Simulation summary

compound & symmetry & system & functional & electronic specific heat coefficient [mJ/(mol K²)] \\
\hline
PdCo & - & (0001) slab, t_film ≈ 8 Å, surface ∥ parent {111}_cubic, outermost Pd → Pt & PBEsol+DMFT & 47.86 \\
Mn6O & #162 & under uniaxial strain of -1.5% in the [11-20] direction & PBEsol+DMFT & 36.477 \\
L10 PdPt & - & - & PBEsol+DMFT & 5.718 \\
VHf3N & #221 & at the lattice parameters of Hf3TaN & PBEsol+DMFT & 16.755 \\